Task: estimate the HSE06 result for antisite Ge on the Zr sublattice (GeZr) in ZrGeO₄ [I4₁/a, No. 88] (remark: further charges may be stable).
Answer: (0/4+) level relative to the valence band maximum 1.09 eV, (0/4+) level's depth below the conduction band minimum 4.69 eV, (2-/0) level relative to the valence band maximum 3.65 eV and (2-/0) level's depth below the conduction band minimum 2.13 eV